{"compound": "SnPtS4", "space_group": "P3m1, trigonal", "method": "r2SCAN+D3(BJ)", "volume of the unit cell [Å³]": 126.4, "number of formula units Z": 1}
{"compound": "Hf5NbC3N3", "space_group": "P3m1", "method": "DFT (PBE)", "volume of the unit cell [Å³]": 143.2, "number of atoms in the cell": 12}